With r2SCAN and r2SCAN+rVV10, we obtain for Cs2MoS4 (cesium tetrathiomolybdate) (Pnma, orthorhombic) an ion-clamped dielectric constant of 4.01, an ionic part of the relative permittivity of 2.53, a refractive index of 2.00, an optical anisotropy Δn of 0.047, a reflectance R (hν < Eg) of 0.111 and a high-frequency polarizability α∞ of 27.4 Å³ per formula unit.

With HSE, we obtain for Ba2CaB6O12 (R-3, rhombohedral) an ion-clamped dielectric constant of 2.66, a refractive index of 1.63, an optical anisotropy Δn of 0.121, a reflectance R (hν < Eg) of 0.058 and a high-frequency polarizability α∞ of 22.3 Å³ per formula unit.

With HSE, we obtain for CaMgSnO4 (Imma, orthorhombic) an ion-clamped dielectric constant of 3.20, a refractive index of 1.79, an optical anisotropy Δn of 0.100, a reflectance R (hν < Eg) of 0.080 and a high-frequency polarizability α∞ of 9.25 Å³ per formula unit.

Calculations on CaCoFeF6 (P42nm) with HSE yield an ion-clamped dielectric constant of 2.23, a refractive index of 1.49, an optical anisotropy Δn of 0.021, a reflectance R (hν < Eg) of 0.039 and a high-frequency polarizability α∞ of 8.23 Å³ per formula unit.